Computed values

Crystal; Symmetry; Theory; σ_abs/V for a small spherical nanoparticle in water at λ = 400–700 nm [μm²/μm³]; σ_abs/V for a small spherical nanoparticle in water at λ = 700–1350 nm [μm²/μm³]
In3ZnPt12; P4/mmm; r²SCAN; 12; 4.5
Ga4Pt3RhY2; P-4m2; r²SCAN; 22; 5.6
RhPt6Cu; P4/mmm; r²SCAN; 11; 2.0
AlZnPt2Sr2; Ibam; r²SCAN; 25; 5.2
Pt4Ru; I4/m; r²SCAN; 8.0; 1.6
Ni3Lu2Si5; Ibam; r²SCAN; 13; 5.8
Ba3Sr2In4; P-3m1; r²SCAN; 28; 6.5
Ga3Rh4Mg; Pmmm; r²SCAN; 16; 6.2
Ti5AuSb3; P63/mcm; r²SCAN; 16; 5.6
AgRh4Ca2Sb3; P-4m2; r²SCAN; 23; 6.2
Zn2Rh5U; I4/mmm; r²SCAN; 8.3; 3.0
SnPtRh; P63/mmc; r²SCAN; 18; 5.8
FeNbTa; I4mm; r²SCAN; 10; 3.4
Ga2Ag4Sr; Cmmm; r²SCAN; 25; 5.3
Al2Rh; I4/mmm; r²SCAN; 8.4; 6.2
Sc3YCa3Te8; R-3m; r²SCAN+rVV10; 8.4; 4.2
Ag5F; Cmmm; r²SCAN; 43; 5.3
BaMg6Ag2; P4/mmm; r²SCAN; 13; 2.6
CuSrSi; P63/mmc; r²SCAN; 41; 3.4
SnGa8Zn6; R-3; r²SCAN; 4.0; 1.2
ZnSc3C; Pm-3m; r²SCAN; 13; 5.4
Pt2Ru3; C2/m; r²SCAN; 6.2; 1.8
ZnPtRhNi; I-4m2; r²SCAN; 14; 3.7
Ga5Zn2Ag2; P-1; r²SCAN; 7.2; 2.4
ReNb3Ta4; P4/mmm; r²SCAN; 13; 5.3
AlGaAg; I4mm; r²SCAN; 5.6; 1.7
NbHf2C3; P-3m1; r²SCAN; 12; 11
Mn4ZrMg; F-43m; r²SCAN; 16; 4.5
In5Ni2La4; P2/m; r²SCAN; 19; 5.4
InAg3Ba2Ge4; P-4m2; r²SCAN; 17; 8.6
Th3LaAs4; Cmmm; r²SCAN+rVV10; 8.4; 19
Rh7Ni; Fm-3m; r²SCAN; 7.2; 1.6